First-principles data

| formula | symmetry | method | result |
|---|---|---|---|
| KTlCuBr₄ | P1̄ | r2SCAN+U+rVV10 | closest Cu–Br contact distance 2.35 Å; closest K–Br contact distance 3.21 Å; closest Tl–Br contact distance 3.26 Å |
| Na₂LiCoF₆ | I4/m | r2SCAN+U | closest Co–F contact distance 1.84 Å; closest Li–F contact distance 1.97 Å; closest Na–F contact distance 2.37 Å |
| Na4PbO4 | P-1 | r2SCAN | closest Pb–O contact distance 2.05 Å; closest Na–O contact distance 2.28 Å |
| CuUI6 | C2 | r2SCAN+rVV10 | closest Cu–I contact distance 2.60 Å; closest U–I contact distance 2.89 Å |
| Na₂ZnBr₄ | Pnma | r2SCAN+rVV10 | closest Zn–Br contact distance 2.38 Å; closest Na–Br contact distance 2.89 Å |
| CaAlSi | P6₃/mmc | r2SCAN | closest Al–Si contact distance 2.46 Å; closest Ca–Al contact distance 3.08 Å; closest Ca–Si contact distance 3.15 Å |
| MnPdSb₄ | P2/m | r2SCAN | closest Pd–Sb contact distance 2.68 Å; closest Mn–Sb contact distance 2.69 Å |
| Na2MgInF7 | Pnma | r2SCAN | closest Mg–F contact distance 1.94 Å; closest In–F contact distance 2.05 Å; closest Na–F contact distance 2.21 Å |